{"formula": "RbAgCdS2", "sg": "P21/c", "xc": "r2SCAN+rVV10", "net spin moment [μB per atom]": 0.00}
{"formula": "NiFeO3", "sg": "R32", "xc": "r2SCAN+rVV10", "net spin moment [μB per atom]": 0.00}
{"formula": "Cd2(HCO2)3(OH)", "sg": "P1", "xc": "r2SCAN", "net spin moment [μB per atom]": 0.00}
{"formula": "RbLu(SO4)2", "sg": "P-3m1", "xc": "r2SCAN", "net spin moment [μB per atom]": 0.00}
{"formula": "Pd2Cu3Zn4In", "sg": "Cmmm", "xc": "r2SCAN", "net spin moment [μB per atom]": 0.00}
{"formula": "Li5V3O8", "sg": "C2", "xc": "r2SCAN", "net spin moment [μB per atom]": 0.00}
{"formula": "V2FeNiP2", "sg": "Pmc21", "xc": "r2SCAN", "net spin moment [μB per atom]": 0.00}
{"formula": "TbScO3", "sg": "R-3", "xc": "r2SCAN", "remark": "4f moments left out", "net spin moment [μB per atom]": 0.00}
{"formula": "KBa2SbO", "sg": "Cmcm", "xc": "r2SCAN+rVV10", "net spin moment [μB per atom]": 0.00}
{"formula": "Ca7Hg5O6Br12", "sg": "Pm", "xc": "r2SCAN", "net spin moment [μB per atom]": 0.00}
{"formula": "La2Rh7Ge3", "sg": "P-6m2", "xc": "r2SCAN", "net spin moment [μB per atom]": 0.00}
{"formula": "ordered TiCl1.5Br1.5", "sg": "Cm", "case": "free-standing 2D crystal, 1 layer", "xc": "optB88-vdW", "net spin moment [μB per atom]": 0.25}